First-principles data

NdRh₄B₄ (#137) was studied in r²SCAN, where its shear modulus equals 102 GPa, its Young's modulus equals 267 GPa, its Poisson ratio equals 0.31, its density equals 9.29 g/cm³, its hydrostatic bulk modulus equals 237 GPa and its universal anisotropy index equals 0.43.
Cu₅ZnGa₂ (#123) was studied in r²SCAN, where its volume equals 12.4 Å³ per atom.
Within r²SCAN, Bi3TiNbO9 (P21) is found to have a rms displacement at 298 K (Nb, a) of 0.070 Å, a rms displacement at 298 K (Nb, b) of 0.067 Å, a rms displacement at 298 K (Nb, c) of 0.073 Å, a rms displacement at 298 K (O, a) of 0.092 Å, a rms displacement at 298 K (O, b) of 0.097 Å and a rms displacement at 298 K (O, c) of 0.100 Å.
Within r²SCAN, Sr₄V₃O₁₀ (001) (#139) (outermost layer O, subsurface Sr) is found to have a tensile surface stress averaged over directions of 1.0 N/m.
Cs₄VCl₆ (#128) was studied in r²SCAN+U+rVV10, where its volume equals 35.3 Å³ per atom.
PaVO₄F (#12) was studied in r²SCAN shifted to the HSE06 gap, where its calculated onset above band gap equals 0.06 eV, its onset of direct absorption at 10 per μm equals 2.59 eV, its direct absorption at 589 nm equals 0.00 per μm and its efficiency of an ideal solar cell 0.5 μm thick by direct absorption equals 11.4 %.
Within r²SCAN with HSE06 band edges, interstitial H in BeCN2 (I-42d) is found to have a zero phonon line (hole capture at charge 0) of 3.24 eV and a relaxation energy (hole capture at charge 0) of 3.53 eV.
Within r²SCAN, LiCu₂Si (#225) is found to have a bulk modulus of 117 GPa.
Within r²SCAN+U, Cr₂NbV₃(PO₄)₆ (#1) is found to have a mean Bader basin volume (Cr) of 12.2 Å³, a mean Bader basin volume (Nb) of 9.0 Å³, a mean Bader basin volume (V) of 7.9 Å³, a mean Bader basin volume (P) of 2.8 Å³ and a mean Bader basin volume (O) of 15.4 Å³.
Within MACE-MPA-0 (machine-learned potential), CrHfCN (#74) is found to have an energy relative to the I-4m2 order of 3.594 meV/atom.
Within HSE06, anti-K2NiF4-type K₄OBr₂ is found to have a calculated least direct gap of 2.20 eV and a calculated band gap with spin-orbit coupling of 2.19 eV.
Within r²SCAN+rVV10, Ba₅Sb₅As₂ (#12) is found to have a resistivity times mean free path along worst axis of 150 ×10⁻¹⁶ Ω m².
Within r²SCAN+rVV10, Ba₈PN₃Br₄ (#166) is found to have an energy above hull of 44 meV/atom, a cohesive energy of 4.14 eV/atom and a density of 5.01 g/cm³.
Within optB86b-vdW, PbGe2As2 (R-3m) is found to have a density of 7.27 g/cm³, an energy above competing phases of 53 meV/atom and a states at Fermi level of 0.30 per eV per atom.
Zr_Sc in Sc₂(CN₂)₃ (#167) was studied in r²SCAN with HSE06 band edges (remark: further charges may be stable), where its unpaired electrons (charge +1) equals 0.00, its unpaired electrons (charge -1) equals 0.00 and its unpaired electrons (charge -2) equals 1.
Within r²SCAN, Lu₂RuRh (#225) is found to have a unscreened plasma energy of free electrons of 6.26 eV, a lowest plasmon of 11.58 eV, a plasmonic quality −ε1/ε2 at 633 nm of 0.54, a sunlight absorbed by an opaque piece of 40 %, a daylight through a 10 nm film of 45 % and a mean interband ε2 from 800 to 2500 nm of 23.
Co_Mg in MgAl₂Se₄ (#166) (defect formation energy minimized over growth conditions) was studied in r²SCAN+rVV10 with HSE06 band edges, where its formation energy with Fermi level in mid gap equals 0.28 eV.
Within r²SCAN+U, KFeGaF₆ (#15) is found to have a magnetisation of 0.34 T.
Within WC, GaO (#71) is found to have a formation energy of -1.59 eV per atom.
Within r²SCAN, Sc₂Zr₂CBi₂ (#139) is found to have a bulk modulus of 82 GPa.
GdAl (Cmcm) was studied in r²SCAN, where its elastic constant (C11) equals 130 GPa, its elastic constant (C12) equals 32.5 GPa, its elastic constant (C13) equals 23.0 GPa, its elastic constant (C22) equals 139 GPa, its elastic constant (C23) equals 37.5 GPa and its elastic constant (C33) equals 121 GPa.
Nb₂VFe₅B₂ (#127) was studied in r²SCAN, where its states at the Fermi level per eV per atom of its element (Nb 4d) equals 0.31, its states at the Fermi level per eV per atom of its element (V 3d) equals 0.28, its states at the Fermi level per eV per atom of its element (Fe 3d) equals 0.46 and its states at the Fermi level per eV per atom of its element (B 2p) equals 0.086.
Within r²SCAN, Mg₃TaRh₄ (#166) is found to have a volume of 15.0 Å³ per atom.
Within r²SCAN, PbZrO₄ (111̄) (#13) is found to have a surface energy of 1.06 J/m².